{"formula": "CoAg2Al2", "sg": "#69", "xc": "PBEsol+DMFT", "γ [mJ/(mol K²)]": 114.30}
{"formula": "Sc2SbTe", "sg": "#194", "xc": "r2SCAN+rVV10", "vib. entropy (50 K) [J/(mol K)]": 15.6, "vib. entropy (100 K) [J/(mol K)]": 50.4, "vib. entropy (200 K) [J/(mol K)]": 106.0, "vib. entropy (298 K) [J/(mol K)]": 142.8, "vib. entropy (600 K) [J/(mol K)]": 210.8, "vib. entropy (1000 K) [J/(mol K)]": 261.2}
{"formula": "Mg3Mn5O4(BO3)4", "sg": "#1", "case": "element: O", "xc": "harmonic phonons (r2SCAN, with PBEsol+U's Born charges)", "ω_upper/ω_lower of the lowest phonon gap (r2SCAN, 1 if none)": 1.09, "zero-point energy (r2SCAN) [meV per atom]": 90.6, "phonon entropy at 298 K calculated with r2SCAN [J/(mol K)]": 412, "isochoric heat capacity at 298 K from r2SCAN harmonic lattice dynamics [J/(mol K)]": 465, "centroid of the O-projected phonon DOS calculated with r2SCAN [cm^-1]": 489, "⟨F⟩_O (r²SCAN) [N/m]": 299}
{"formula": "SrCaIn4O8", "sg": "#160", "xc": "r2SCAN", "heat capacity Cv at 50 K [J/(mol K)]": 52, "heat capacity Cv at 100 K [J/(mol K)]": 126, "heat capacity Cv at 200 K [J/(mol K)]": 234, "heat capacity Cv at 298 K [J/(mol K)]": 286, "heat capacity Cv at 600 K [J/(mol K)]": 330, "heat capacity Cv at 1000 K [J/(mol K)]": 342}